DFT results

compound; space group; case; method; result
Pd₃Ag₂Au; P2₁/m; -; DFT (r2SCAN); (ρλ)_max (worst transport axis) 12.8 ×10⁻¹⁶ Ω m²
Fe2OBr2; Fddd; -; r²SCAN+U shifted to the HSE06 gap; "E_onset (direct absorption, α = 1/μm) 3.51 eV; calculated absorption edge offset above Eg 0.32 eV; E_onset (direct absorption, α = 10/μm) 4.05 eV; coefficient of direct absorption for 589 nm light 0.00 per μm; ideal solar conversion efficiency of a 0.5 micron thick PV cell without phonon-assisted absorption 1.4 %"
Zr₆RhPd; R3̄; -; DFT (r2SCAN); "Zr–Zr nearest-neighbor distance 2.73 angstrom; minimum Zr–Rh interatomic distance 2.85 angstrom; minimum Zr–Pd interatomic distance 3.00 angstrom"
K₂PO₃F; Pnma; (1 0 1) surface plane, 2 O termination above K; DFT (r2SCAN); "occupied surface-state energy referenced to the valence band top 0.65 eV; E_CBM − ESS (lowest unoccupied surface state) 0.60 eV; isotropic surface stress f (tensile positive) 0.1 N/m"